DFT results

Crystal	Symmetry	Method	Remark	Calculated absorption onset relative to the band gap [eV]	Direct absorption edge (α = 10 μm⁻¹) [eV]	Absorption coefficient at 589 nm from direct transitions [per μm]	Ideal PCE at 0.5 μm absorber thickness (direct transitions only) [%]
Mn3Si2Te6	P-31c	r²SCAN+rVV10 shifted to the HSE06 gap	-	0.72	2.32	4.5	14.8
Tl3LaNd2Te6	C2/m	r²SCAN+rVV10 shifted to the HSE06 gap	4f levels left out	1.25	2.87	0.018	6.0
MnHfSe3	Ama2	r²SCAN+rVV10 shifted to the HSE06 gap	-	0.47	2.41	3.2	19.4
monoclinic CaLaMnMoO6	Pc	r²SCAN+U shifted to the HSE06 gap	-	0.02	2.37	6.2	24.5